Within GGA-PBEsol, L12 ScAl3 in Pm-3m is found to have a conventional cell volume of 67.48 Å³, a number of atoms in the cell of 4 and a volume per atom of 16.87 Å³. Within GGA-PBEsol, zinc-blende SiGe in F-43m is found to have a conventional cell volume of 169.9 Å³ and a number of formula units Z of 4. Within GGA-PBEsol, Ca<sub>3</sub>CdO<sub>2</sub>S<sub>2</sub> in Pmm2 is found to have a conventional cell volume (Z = 1) of 146.0 Å³. WMoP3Sb in Cm was studied in BLYP, where its conventional cell volume equals 213.4 Å³ and its number of atoms in the cell equals 12. Zr<sub>4</sub>B<sub>2</sub>SbS in P-6m2 was studied in HSE, where its conventional cell volume (8 atoms) equals 140.3 Å³. Cd<sub>2</sub>Mg<sub>3</sub>Se<sub>5</sub> in I-4m2 was studied in GGA-PBEsol, where its conventional cell volume equals 539.4 Å³ and its number of formula units Z equals 2. Within MACE-MPA-0 (machine-learned potential), Sr3Hf2SnO9 in P4/mmm is found to have a conventional cell volume of 211.0 Å³, a number of atoms in the cell of 15 and a volume per atom of 14.07 Å³. Within HSE06+D3, CBrAs in R3m is found to have a conventional cell volume (hexagonal axes, Z = 3) of 303.8 Å³ and a volume per atom of 33.76 Å³.